DFT results

With r²SCAN+D3, we obtain for hexagonal GaTi2 (space group P6_3/mmc) a unit cell volume (Z = 2) of 94.62 Å³.

Calculations on dhcp Co with MACE-MPA-0 (machine-learned potential) yield a unit cell volume of 43.54 Å³ and a number of atoms in the cell of 4.

Calculations on trigonal SnHfS3Se (space group P3m1) with PET-OMat-S+D3(BJ) (machine-learned potential) yield a unit cell volume of 137.5 Å³ and a number of formula units Z of 1.

Calculations on body-centered cubic SeF6 with HSE06+D3 (remark: doubtful: two programs disagree under rev-vdW-DF2) yield a unit cell volume of 220.5 Å³ and a number of formula units Z of 2.

With HSE06 hybrid DFT, we obtain for tetragonal Cd3Mg2Te5 (space group I-4m2) a unit cell volume of 693.8 Å³, a number of formula units Z of 2 and a volume per atom of 34.69 Å³.

Calculations on tetragonal TaCs2Br4I2 (space group I4/mmm) with HSE06 hybrid DFT yield a unit cell volume of 721.8 Å³ and a number of formula units Z of 2.

With optB88-vdW, we obtain for Janus SnSSe (space group P3m1) a unit cell volume (3 atoms) of 76.34 Å³.

Calculations on triclinic CsAs4O6F (space group P1) with r²SCAN+rVV10 yield a unit cell volume of 217.9 Å³ and a number of atoms in the cell of 12.

Calculations on cubic IrPbNaH6 (space group F-43m) with r2SCAN meta-GGA yield a unit cell volume of 410.4 Å³, a number of formula units Z of 4 and a volume per atom of 11.40 Å³.

Calculations on Sc3AlN4 (space group Pmmm) with PET-OMAD-S (machine-learned potential) yield a unit cell volume of 168.1 Å³ and a number of formula units Z of 2.

Calculations on monoclinic NpU2Tl3Te6 (space group C2/m) with r²SCAN+rVV10 yield a unit cell volume of 854.6 Å³ and a number of atoms in the cell of 24.

Calculations on orthorhombic Al4Ga2AsSb5 (space group Pmm2) with DFT (PBEsol) yield a unit cell volume of 336.0 Å³ and a number of formula units Z of 1.